DFT results

At the r²SCAN+rVV10 level, InGa$_2$S$_3$ (Pnnm) shows a net magnetic moment μ of 0.00 μ_B/atom.

At the r2SCAN level, Ac2CTe (R-3m) shows a net magnetic moment μ of 0.00 μ_B/atom.

At the r²SCAN+U level, green phase Gd211 shows a net magnetic moment μ of 0.00 μ_B/atom.

According to r²SCAN+U, Na$_{10}$Mn$_2$O$_9$ (P-1) has a net magnetic moment μ of 0.29 μ_B/atom.

At the r2SCAN level, ZrNiAsP (P4/nmm) shows a net magnetic moment μ of 0.00 μ_B/atom.

At the r²SCAN+rVV10 level, CsEuI$_3$ (P4/mbm) shows a net magnetic moment μ of 0.00 μ_B/atom.

According to r2SCAN, Nb$_3$MnB$_7$ (Cmcm) has a net magnetic moment μ of 0.00 μ_B/atom.

According to r2SCAN, Sr$_2$ZrRuO$_6$ (Fm-3m) has a net magnetic moment μ of 0.20 μ_B/atom.

According to MS-PBEl, a (111)-oriented Cr$_2$Pt$_6$B surface (Fm-3m) (thickness t = 18.4 Å) has a net magnetic moment μ of 0.77 μ_B/atom.

At the r²SCAN+U+rVV10 level, Mo$_2$Br$_8$Cl (C2/m) shows a net magnetic moment μ of 0.00 μ_B/atom.

At the r²SCAN+U level, RbTiP$_2$O$_7$ (P2$_1$/c) shows a net magnetic moment μ of 0.09 μ_B/atom.

At the HSE06 level, Pr2Fe2O3Se2 (I4/mmm) (-1.5% biaxial strain in the (001) plane) shows a net magnetic moment μ of 1.33 μ_B/atom.